Simulation summary

1. rhombohedral KTlO2 in R-3m: r2SCAN + spin-orbit coupling (remark: The undoped crystal's own electrons and holes change the coefficient by 10 μV/K or more up to 10¹⁸ per cm³ at 900 K, and the second set's often at heavier doping and lower temperature too. Those values hang on the gap, and on giving electrons and holes the same relaxation time. r2SCAN usually makes a gap too narrow. HSE06 gives these bands a gap of 2.04 eV) undoped Seebeck coefficient (900 K) -556 μV/K
2. K2Au2P2Se6 in C2/m: r2SCAN + spin-orbit coupling (remark: The undoped crystal's own electrons and holes change the coefficient by 10 μV/K or more up to 10¹⁸ per cm³ at 900 K, and the second set's often at heavier doping and lower temperature too. Those values hang on the gap, and on giving electrons and holes the same relaxation time. r2SCAN usually makes a gap too narrow. HSE06 gives these bands a gap of 1.74 eV) undoped Seebeck coefficient (600 K) -531 μV/K, undoped Seebeck coefficient (900 K) -387 μV/K
3. Ba2GaSnAs in P21/m: HSE06 + spin-orbit coupling undoped Seebeck coefficient (best conducting, 300 K) 246 μV/K, undoped Seebeck coefficient (best conducting, 600 K) 141 μV/K, undoped Seebeck coefficient (best conducting, 900 K) 97 μV/K, undoped Seebeck coefficient (second, 300 K) -208 μV/K, undoped Seebeck coefficient (second, 600 K) -124 μV/K, undoped Seebeck coefficient (second, 900 K) -87 μV/K
4. tetragonal TlInTe2 in I4/mcm: HSE06 + spin-orbit coupling undoped Seebeck coefficient (600 K) -154 μV/K, undoped Seebeck coefficient (900 K) -144 μV/K
5. orthorhombic Cu2SiSe2S in Cmc21: r2SCAN + spin-orbit coupling (remark: The undoped crystal's own electrons and holes change the coefficient by 10 μV/K or more up to 10¹⁸ per cm³ at 900 K, and the second set's often at heavier doping and lower temperature too. Those values hang on the gap, and on giving electrons and holes the same relaxation time. r2SCAN usually makes a gap too narrow. HSE06 gives these bands a gap of 1.87 eV) undoped Seebeck coefficient (a, 600 K) 13 μV/K, undoped Seebeck coefficient (a, 900 K) 29 μV/K, undoped Seebeck coefficient (b, 600 K) -283 μV/K, undoped Seebeck coefficient (b, 900 K) -152 μV/K, undoped Seebeck coefficient (c, 600 K) -579 μV/K, undoped Seebeck coefficient (c, 900 K) -337 μV/K
6. hexagonal YbCuBi in P63mc: r2SCAN + spin-orbit coupling (remark: The undoped crystal's own electrons and holes change the coefficient by 10 μV/K or more up to 10²¹ per cm³ at 300 K, up to 10²¹ at 600 K and up to 10²¹ at 900 K, and the second set's often at heavier doping and lower temperature too. Those values, of which some even have their sign reversed, hang on the overlap, and on giving electrons and holes the same relaxation time. r2SCAN can close a real gap. HSE06 gives these bands no gap) undoped Seebeck coefficient (300 K) -55 μV/K, undoped Seebeck coefficient (600 K) -70 μV/K, undoped Seebeck coefficient (900 K) -73 μV/K
7. rhombohedral AgCoS2 in R-3m: r2SCAN + spin-orbit coupling (remark: The undoped crystal's own electrons and holes change the coefficient by 10 μV/K or more up to 10¹⁹ per cm³ at 600 K and up to 10²⁰ at 900 K, and the second set's often at heavier doping and lower temperature too. Those values, of which some even have their sign reversed, hang on the gap, and on giving electrons and holes the same relaxation time. r2SCAN usually makes a gap too narrow. HSE06 gives these bands a gap of 1.23 eV) undoped Seebeck coefficient (300 K) -694 μV/K, undoped Seebeck coefficient (600 K) -402 μV/K, undoped Seebeck coefficient (900 K) -310 μV/K
8. tetragonal AgMg2InTe4 in I-42m: r2SCAN + spin-orbit coupling undoped Seebeck coefficient (a, 900 K) -476 μV/K, undoped Seebeck coefficient (c, 900 K) -381 μV/K
9. In2Se3 in P-3m1: HSE06 + spin-orbit coupling undoped Seebeck coefficient (a, 600 K) -404 μV/K, undoped Seebeck coefficient (a, 900 K) -280 μV/K, undoped Seebeck coefficient (c, 600 K) 50 μV/K, undoped Seebeck coefficient (c, 900 K) 31 μV/K
10. monoclinic ordered Hg0.5Zn0.5Te in Cm: HSE06 + spin-orbit coupling undoped Seebeck coefficient (best conducting, 600 K) -376 μV/K, undoped Seebeck coefficient (best conducting, 900 K) -256 μV/K, undoped Seebeck coefficient (second, 600 K) -476 μV/K, undoped Seebeck coefficient (second, 900 K) -312 μV/K, undoped Seebeck coefficient (third, 600 K) -479 μV/K, undoped Seebeck coefficient (third, 900 K) -308 μV/K
11. rhombohedral Ba3Al3P5 in R-3c: r2SCAN + spin-orbit coupling undoped Seebeck coefficient (900 K) 126 μV/K
12. tetragonal Zn2SnGeAs4 in I-4: HSE06 + spin-orbit coupling undoped Seebeck coefficient (a, 600 K) -498 μV/K, undoped Seebeck coefficient (a, 900 K) -322 μV/K, undoped Seebeck coefficient (c, 600 K) -480 μV/K, undoped Seebeck coefficient (c, 900 K) -299 μV/K
13. ScAuSi in P-6m2: r2SCAN + spin-orbit coupling (remark: The undoped crystal's own electrons and holes change the coefficient by 10 μV/K or more up to 10²⁰ per cm³ at 300 K, up to 10²⁰ at 600 K and up to 10²⁰ at 900 K, and the second set's often at heavier doping and lower temperature too. Those values, of which some even have their sign reversed, hang on the overlap, and on giving electrons and holes the same relaxation time. r2SCAN can close a real gap. HSE06 gives these bands no gap) undoped Seebeck coefficient (a, 300 K) 8 μV/K, undoped Seebeck coefficient (a, 600 K) 17 μV/K, undoped Seebeck coefficient (a, 900 K) 27 μV/K, undoped Seebeck coefficient (c, 300 K) -41 μV/K, undoped Seebeck coefficient (c, 600 K) -65 μV/K, undoped Seebeck coefficient (c, 900 K) -63 μV/K
14. monoclinic Cu2GeS3: r2SCAN + spin-orbit coupling (remark: The undoped crystal's own electrons and holes change the coefficient by 10 μV/K or more up to 10¹⁹ per cm³ at 600 K and up to 10¹⁹ at 900 K, and the second set's often at heavier doping and lower temperature too. Those values, of which some even have their sign reversed, hang on the gap, and on giving electrons and holes the same relaxation time. r2SCAN usually makes a gap too narrow. HSE06 gives these bands a gap of 1.20 eV) undoped Seebeck coefficient (300 K) -409 μV/K, undoped Seebeck coefficient (600 K) -189 μV/K, undoped Seebeck coefficient (900 K) -102 μV/K
15. orthorhombic Ca2CdP2 in Cmc21: r2SCAN + spin-orbit coupling undoped Seebeck coefficient (900 K) -159 μV/K
16. vysotskite (PdS) in P42/m: r2SCAN + spin-orbit coupling (remark: The undoped crystal's own electrons and holes change the coefficient by 10 μV/K or more up to 10¹⁹ per cm³ at 300 K, up to 10²⁰ at 600 K and up to 10²¹ at 900 K, and the second set's often at heavier doping and lower temperature too. Those values, of which some even have their sign reversed, hang on the gap, and on giving electrons and holes the same relaxation time. r2SCAN usually makes a gap too narrow. HSE06 gives these bands a gap of 0.87 eV) undoped Seebeck coefficient (300 K) -143 μV/K, undoped Seebeck coefficient (600 K) -104 μV/K, undoped Seebeck coefficient (900 K) -102 μV/K
17. tetragonal BaU2O7 in I41/amd: r2SCAN + spin-orbit coupling (remark: The holes are so heavy that they may hop rather than move in bands, which the calculation assumes) undoped Seebeck coefficient (a, 900 K) 208 μV/K, undoped Seebeck coefficient (c, 900 K) 291 μV/K
18. monoclinic CuGe2P3 in Cc: HSE06 + spin-orbit coupling undoped Seebeck coefficient (best conducting, 300 K) 333 μV/K, undoped Seebeck coefficient (best conducting, 600 K) 119 μV/K, undoped Seebeck coefficient (best conducting, 900 K) 45 μV/K, undoped Seebeck coefficient (second, 300 K) -741 μV/K, undoped Seebeck coefficient (second, 600 K) -306 μV/K, undoped Seebeck coefficient (second, 900 K) -160 μV/K
19. pavonite (AgBi3S5): r2SCAN + spin-orbit coupling (remark: The undoped crystal's own electrons and holes change the coefficient by 10 μV/K or more up to 10¹⁹ per cm³ at 600 K and up to 10²⁰ at 900 K, and the second set's often at heavier doping and lower temperature too. Those values, of which some even have their sign reversed, hang on the gap, and on giving electrons and holes the same relaxation time. r2SCAN usually makes a gap too narrow) undoped Seebeck coefficient (300 K) -172 μV/K, undoped Seebeck coefficient (600 K) -92 μV/K, undoped Seebeck coefficient (900 K) -65 μV/K
20. wurtzite CdS in P63mc: r2SCAN + spin-orbit coupling undoped Seebeck coefficient (a, 900 K) -673 μV/K, undoped Seebeck coefficient (c, 900 K) -702 μV/K
21. tetragonal TlGaSe2 in I4/mcm: r2SCAN + spin-orbit coupling (remark: The undoped crystal's own electrons and holes change the coefficient by 10 μV/K or more up to 10¹⁸ per cm³ at 600 K and up to 10¹⁹ at 900 K, and the second set's often at heavier doping and lower temperature too. Those values hang on the gap, and on giving electrons and holes the same relaxation time. r2SCAN usually makes a gap too narrow. HSE06 gives these bands a gap of 0.73 eV) undoped Seebeck coefficient (300 K) -164 μV/K, undoped Seebeck coefficient (600 K) -97 μV/K, undoped Seebeck coefficient (900 K) -92 μV/K
22. hexagonal CaHgSn in P63mc: r2SCAN + spin-orbit coupling (remark: The undoped crystal's own electrons and holes change the coefficient by 10 μV/K or more up to 10²⁰ per cm³ at 300 K, up to 10²⁰ at 600 K and up to 10²⁰ at 900 K, and the second set's often at heavier doping and lower temperature too. Those values, of which some even have their sign reversed, hang on the overlap, and on giving electrons and holes the same relaxation time. r2SCAN can close a real gap. HSE06 gives these bands no gap) undoped Seebeck coefficient (a, 300 K) -48 μV/K, undoped Seebeck coefficient (a, 600 K) -65 μV/K, undoped Seebeck coefficient (a, 900 K) -74 μV/K, undoped Seebeck coefficient (c, 300 K) -17 μV/K, undoped Seebeck coefficient (c, 600 K) -22 μV/K, undoped Seebeck coefficient (c, 900 K) -22 μV/K
23. rhombohedral CdGaSbS in R3m: r2SCAN + spin-orbit coupling (remark: The undoped crystal's own electrons and holes change the coefficient by 10 μV/K or more up to 10¹⁸ per cm³ at 600 K and up to 10¹⁹ at 900 K, and the second set's often at heavier doping and lower temperature too. Those values hang on the gap, and on giving electrons and holes the same relaxation time. r2SCAN usually makes a gap too narrow. HSE06 gives these bands a gap of 0.68 eV) undoped Seebeck coefficient (300 K) -52 μV/K, undoped Seebeck coefficient (600 K) -51 μV/K, undoped Seebeck coefficient (900 K) -52 μV/K
24. BaAg2SnSe3S in P1: r2SCAN + spin-orbit coupling (remark: The undoped crystal's own electrons and holes change the coefficient by 10 μV/K or more up to 10¹⁸ per cm³ at 600 K and up to 10¹⁹ at 900 K, and the second set's often at heavier doping and lower temperature too. Those values hang on the gap, and on giving electrons and holes the same relaxation time. r2SCAN usually makes a gap too narrow. HSE06 gives these bands a gap of 0.98 eV) undoped Seebeck coefficient (best conducting, 300 K) -260 μV/K, undoped Seebeck coefficient (best conducting, 600 K) -145 μV/K, undoped Seebeck coefficient (best conducting, 900 K) -73 μV/K, undoped Seebeck coefficient (second, 300 K) 28 μV/K, undoped Seebeck coefficient (second, 600 K) 47 μV/K, undoped Seebeck coefficient (second, 900 K) 88 μV/K
25. InGaTe3 in Cc: HSE06 + spin-orbit coupling undoped Seebeck coefficient (best conducting, 900 K) -190 μV/K, undoped Seebeck coefficient (second, 600 K) -338 μV/K, undoped Seebeck coefficient (second, 900 K) -162 μV/K, undoped Seebeck coefficient (third, 900 K) -41 μV/K
26. monoclinic Cu2Al2Te3S in C2: r2SCAN + spin-orbit coupling undoped Seebeck coefficient (best conducting, 900 K) -253 μV/K, undoped Seebeck coefficient (second, 900 K) -447 μV/K, undoped Seebeck coefficient (third, 900 K) -442 μV/K
27. NiP2Se6 in C2: r2SCAN + spin-orbit coupling (remark: The undoped crystal's own electrons and holes change the coefficient by 10 μV/K or more up to 10¹⁸ per cm³ at 300 K, up to 10²⁰ at 600 K and up to 10²¹ at 900 K, and the second set's often at heavier doping and lower temperature too. Those values, of which some even have their sign reversed, hang on the gap, and on giving electrons and holes the same relaxation time. r2SCAN usually makes a gap too narrow. HSE06 gives these bands a gap of 0.56 eV) undoped Seebeck coefficient (best conducting, 300 K) 234 μV/K, undoped Seebeck coefficient (best conducting, 600 K) 75 μV/K, undoped Seebeck coefficient (best conducting, 900 K) 21 μV/K, undoped Seebeck coefficient (second, 300 K) 134 μV/K, undoped Seebeck coefficient (second, 600 K) 54 μV/K, undoped Seebeck coefficient (second, 900 K) 14 μV/K
28. monoclinic Ag2ZnIn2S5 in Cm: r2SCAN + spin-orbit coupling (remark: The undoped crystal's own electrons and holes change the coefficient by 10 μV/K or more up to 10¹⁸ per cm³ at 600 K and up to 10¹⁹ at 900 K, and the second set's often at heavier doping and lower temperature too. Those values, of which some even have their sign reversed, hang on the gap, and on giving electrons and holes the same relaxation time. r2SCAN usually makes a gap too narrow. HSE06 gives these bands a gap of 1.25 eV) undoped Seebeck coefficient (600 K) -337 μV/K, undoped Seebeck coefficient (900 K) -241 μV/K
29. orthorhombic TcP3 in Pnma: HSE06 + spin-orbit coupling undoped Seebeck coefficient (a, 600 K) -201 μV/K, undoped Seebeck coefficient (a, 900 K) -93 μV/K, undoped Seebeck coefficient (b, 600 K) -8 μV/K, undoped Seebeck coefficient (b, 900 K) -92 μV/K, undoped Seebeck coefficient (c, 600 K) -103 μV/K, undoped Seebeck coefficient (c, 900 K) -52 μV/K
30. hexagonal Al5C3N in P63mc: HSE06 + spin-orbit coupling undoped Seebeck coefficient (900 K) -614 μV/K
31. monoclinic Ag2HgSiTeS3 in Cm: r2SCAN + spin-orbit coupling (remark: The undoped crystal's own electrons and holes change the coefficient by 10 μV/K or more up to 10¹⁸ per cm³ at 600 K and up to 10¹⁹ at 900 K, and the second set's often at heavier doping and lower temperature too. Those values, of which some even have their sign reversed, hang on the gap, and on giving electrons and holes the same relaxation time. r2SCAN usually makes a gap too narrow. HSE06 gives these bands a gap of 1.09 eV) undoped Seebeck coefficient (300 K) -521 μV/K, undoped Seebeck coefficient (600 K) -262 μV/K, undoped Seebeck coefficient (900 K) -190 μV/K
32. monoclinic Y2Ag2Te3Se in Cm: r2SCAN + spin-orbit coupling (remark: The undoped crystal's own electrons and holes change the coefficient by 10 μV/K or more up to 10¹⁸ per cm³ at 900 K, and the second set's often at heavier doping and lower temperature too. Those values hang on the gap, and on giving electrons and holes the same relaxation time. r2SCAN usually makes a gap too narrow. HSE06 gives these bands a gap of 1.23 eV) undoped Seebeck coefficient (600 K) 121 μV/K, undoped Seebeck coefficient (900 K) 56 μV/K